Computed values

At the r²SCAN level, LaAuGa<sub>2</sub> (Cmcm) shows a shortest Ga–Ga distance of 2.50 Å, a d<sub>NN</sub>(Au–Ga) of 2.54 Å and a d<sub>NN</sub>(La–Au) of 3.33 Å.
According to r²SCAN, BaPt<sub>2</sub>GeBi (P2<sub>1</sub>/m) has a d<sub>NN</sub>(Pt–Ge) of 2.48 Å, a d<sub>NN</sub>(Pt–Bi) of 2.89 Å and a d<sub>NN</sub>(Ba–Pt) of 3.21 Å.
At the r²SCAN level, Ni<sub>5</sub>PdP<sub>2</sub> (Immm) shows a d<sub>NN</sub>(Ni–P) of 2.14 Å and a d<sub>NN</sub>(Pd–P) of 2.66 Å.
According to r2SCAN+rVV10, C<sub>6</sub>H<sub>10</sub>Ba<sub>2</sub>O<sub>12</sub>S<sub>2</sub> (P2<sub>1</sub>/m) has a d<sub>NN</sub>(H–O) of 0.97 Å, a d<sub>NN</sub>(H–C) of 1.08 Å, a d<sub>NN</sub>(C–O) of 1.31 Å, a shortest C–C distance of 1.39 Å, a d<sub>NN</sub>(O–S) of 1.46 Å and a d<sub>NN</sub>(Ba–O) of 2.71 Å.
According to r2SCAN+U, Ba6Y3Cu6Co3O22 (P2/m) has a d<sub>NN</sub>(Co–O) of 1.78 Å, a d<sub>NN</sub>(Cu–O) of 1.94 Å, a d<sub>NN</sub>(Y–O) of 2.39 Å and a d<sub>NN</sub>(Ba–O) of 2.71 Å.
According to r2SCAN+U, Rb<sub>2</sub>KCeF<sub>6</sub> (P2<sub>1</sub>/c) has a d<sub>NN</sub>(Ce–F) of 2.30 Å, a d<sub>NN</sub>(K–F) of 2.60 Å and a d<sub>NN</sub>(Rb–F) of 2.79 Å.
According to r²SCAN, Cs<sub>4</sub>OsO<sub>6</sub> (R-3c) has a d<sub>NN</sub>(Os–O) of 1.86 Å and a d<sub>NN</sub>(Cs–O) of 2.91 Å.
At the r²SCAN level, Cr5As (C2/m) shows a shortest Cr–Cr distance of 2.63 Å and a d<sub>NN</sub>(Cr–As) of 2.65 Å.
At the r²SCAN level, ScHfZr<sub>4</sub>Si<sub>4</sub> (P4/m) shows a shortest Si–Si distance of 2.46 Å, a d<sub>NN</sub>(Zr–Si) of 2.77 Å, a d<sub>NN</sub>(Hf–Si) of 2.80 Å and a d<sub>NN</sub>(Sc–Si) of 2.81 Å.
At the r2SCAN+U level, Ti<sub>3</sub>VO<sub>8</sub> (C222) shows a d<sub>NN</sub>(V–O) of 1.90 Å and a d<sub>NN</sub>(Ti–O) of 1.94 Å.
At the r2SCAN+rVV10 level, Na<sub>2</sub>CeN<sub>2</sub> (P-3m1) shows a d<sub>NN</sub>(Na–N) of 2.42 Å and a d<sub>NN</sub>(Ce–N) of 2.45 Å.
According to r²SCAN, α-Na2S2 (P-62m) has a shortest S–S distance of 2.13 Å and a d<sub>NN</sub>(Na–S) of 2.83 Å.
At the r2SCAN+U+rVV10 level, Pb<sub>2</sub>Cu<sub>2</sub>Cl<sub>7</sub> (C2/m) shows a d<sub>NN</sub>(Cu–Cl) of 2.25 Å and a d<sub>NN</sub>(Pb–Cl) of 2.84 Å.
According to r2SCAN+rVV10, triclinic Li3BiO(OH)4·2H2O (P-1) has a d<sub>NN</sub>(O–H) of 0.96 Å, a d<sub>NN</sub>(Li–O) of 1.89 Å and a d<sub>NN</sub>(Bi–O) of 2.10 Å.
At the r2SCAN+rVV10 level, CaScBi (P4/nmm) shows a d<sub>NN</sub>(Sc–Bi) of 3.13 Å and a d<sub>NN</sub>(Ca–Bi) of 3.27 Å.
At the r²SCAN level, Sr<sub>2</sub>IrZn<sub>3</sub>Sn<sub>4</sub> (P-4m2) shows a d<sub>NN</sub>(Zn–Sn) of 2.65 Å, a d<sub>NN</sub>(Ir–Sn) of 2.68 Å and a d<sub>NN</sub>(Sr–Sn) of 3.50 Å.
At the r²SCAN level, FrLiCm<sub>2</sub>O<sub>4</sub> (Cmcm) shows a d<sub>NN</sub>(Li–O) of 1.97 Å, a nearest-neighbour distance d(Cm–O) of 2.32 Å and a d<sub>NN</sub>(Fr–O) of 3.20 Å.
At the r²SCAN level, Ni<sub>6</sub>Ga<sub>2</sub>H (Fm-3m) shows a d<sub>NN</sub>(Ni–H) of 1.80 Å and a d<sub>NN</sub>(Ni–Ga) of 2.52 Å.
According to r²SCAN, LiAmF<sub>4</sub> (I4<sub>1</sub>/a) has a d<sub>NN</sub>(Li–F) of 1.90 Å and a d<sub>NN</sub>(Am–F) of 2.35 Å.
According to r²SCAN, Sc2Co6B (I4/mmm) has a d<sub>NN</sub>(Co–B) of 1.96 Å and a d<sub>NN</sub>(Sc–Co) of 2.60 Å.
According to r2SCAN+rVV10, Ba3PBr2 (Fddd) has a d<sub>NN</sub>(Ba–P) of 3.14 Å and a d<sub>NN</sub>(Ba–Br) of 3.30 Å.
According to r²SCAN, CrFe<sub>7</sub> (I4/mmm) has a shortest Fe–Fe distance of 2.46 Å and a d<sub>NN</sub>(Cr–Fe) of 2.49 Å.
At the r²SCAN level, Y<sub>2</sub>ScCu<sub>6</sub> (P6/mmm) shows a shortest Cu–Cu distance of 2.39 Å, a d<sub>NN</sub>(Sc–Cu) of 2.94 Å and a d<sub>NN</sub>(Y–Cu) of 2.97 Å.
At the r²SCAN level, MnPd<sub>9</sub>Zn<sub>2</sub> (P4/mmm) shows a d<sub>NN</sub>(Pd–Zn) of 2.72 Å, a shortest Pd–Pd distance of 2.73 Å and a d<sub>NN</sub>(Mn–Pd) of 2.74 Å.